Simulation summary

| Compound | Space group | Functional | Result |
|---|---|---|---|
| MoReS3Te | Pm | rVV10 | unit cell volume (6 atoms) 122.4 Å³; volume per atom 20.40 Å³ |
| AlV4S8 | F-43m | r2SCAN+D4 | unit cell volume (Z = 4) 900.6 Å³ |
| KBi(CO3)2 | P2_1 | rev-vdW-DF2 | unit cell volume 296.0 Å³; number of formula units Z 2 |
| ReSTe | F-43m | PBE | unit cell volume 1055 Å³; number of atoms in the cell 48; volume per atom 21.98 Å³ |
| ScMnFe4 | F-43m | HSE12s | unit cell volume 393.5 Å³; number of atoms in the cell 24 |
| Zn3SiP2Br4 | P-4m2 | r2SCAN+rVV10 | unit cell volume (10 atoms) 243.0 Å³ |
| ScInO3 | R3c | MACE-MPA-0+D3(BJ) (machine-learned potential) | unit cell volume (hexagonal axes, 30 atoms) 371.8 Å³ |
| Na4ZrCO6 | C2 | PBE | unit cell volume (24 atoms) 355.4 Å³; volume per atom 14.81 Å³ |